formula, symmetry, theory, result
Ru3Pd3Al5Ge, No. 35, PET-OMAD-S (machine-learned potential), unit cell volume (Z = 2) 325.4 Å³; volume per atom 13.56 Å³
Sr2RuTaO6, P4/mmm, GGA-PBEsol, cell volume V 125.8 Å³; number of atoms in the cell 10; volume per atom 12.58 Å³
SrCeIr4Ge4, No. 123, r²SCAN, volume of the conventional unit cell (Z = 1) 186.0 Å³; volume per atom 18.60 Å³
Ni5In4Sn, No. 8, r²SCAN, conventional cell volume (Z = 2) 331.0 Å³
Mn2SnSeS3, Amm2, r2SCAN+rVV10, volume of the unit cell (14 atoms) 284.9 Å³
corundum-type In2O3, No. 167, MACE-MPA-0 (machine-learned potential), cell volume (hexagonal axes) 397.1 Å³; number of formula units Z 6
TiTa2Nb2, No. 12, r²SCAN, volume of the unit cell 178.4 Å³; number of atoms in the cell 10
KMgSb, P4/nmm, HSEsol, conventional cell volume 186.9 Å³; number of atoms in the cell 6
CaMgAu2Al, No. 22, HSEsol, unit cell volume (20 atoms) 417.7 Å³
HfSn2S2Se4, No. 156, DFT-LDA, volume of the unit cell 211.3 Å³; number of formula units Z 1
B1 ZnTe, -, rVV10, unit-cell volume (Z = 4) 199.5 Å³
YFe, No. 194, r2SCAN+rVV10, cell volume (Z = 4) 183.4 Å³
rock-salt TaC, Fm-3m, r2SCAN+rVV10, unit cell volume (8 atoms) 88.40 Å³
SrH, No. 164, r²SCAN, volume of the conventional unit cell 104.1 Å³; number of atoms in the cell 4
AlAsO3, No. 148, optB86b-vdW, "cell volume V (hexagonal axes, 30 atoms) 378.3 Å³"
InB3P2Sb2, No. 115, mBEEF, unit cell volume 143.4 Å³; number of formula units Z 1; volume per atom 17.93 Å³
Rb2BiSbO4, No. 5, GGA-PBEsol, cell volume (Z = 2) 332.7 Å³
Y2Sc4TlPbC2, No. 139, r²SCAN, cell volume (20 atoms) 409.0 Å³
ZrNbS3Te, P3m1, r2SCAN+rVV10, volume of the unit cell (6 atoms) 139.4 Å³
TiTa3Zr2N6, No. 155, BLYP, "conventional cell volume (hexagonal axes, Z = 3) 412.0 Å³"
ordered MgS0.8Se0.2, No. 12, HSE, volume of the unit cell 361.8 Å³; number of atoms in the cell 20
BaPbRuGe2, No. 107, optB88-vdW, volume of the conventional unit cell (Z = 2) 248.8 Å³
gamma-TiCu, No. 129, GGA-PBE, unit cell volume 57.95 Å³; number of formula units Z 2
CuPt-ordered GaAlAs2, No. 160, GFN1-xTB (tight binding), unit-cell volume (hexagonal axes) 273.8 Å³; number of formula units Z 3; volume per atom 22.82 Å³